Computed values

1. AlMn2 (I4/mmm, No. 139): r2SCAN meta-GGA quadrupole coupling size (Al) 1.85 MHz, highest NQR line (Al) 0.556 MHz
2. C28H28Br2N4O10Zn (P-1, No. 2): r2SCAN+rVV10 quadrupole coupling size (Br) 551 MHz, highest NQR line (Br) 276 MHz
3. kalsilite AlKO4Si (P31c, No. 159): r2SCAN meta-GGA quadrupole coupling size (Al) 1.44 MHz, highest NQR line (Al) 0.433 MHz, field gradient Vzz (Si) 0.40 ×10²¹ V/m², field gradient's asymmetry (Si) 0.00
4. CaInMg (P-62m, No. 189): r2SCAN meta-GGA quadrupole coupling size (Mg) 3.78 MHz, highest NQR line (Mg) 1.12 MHz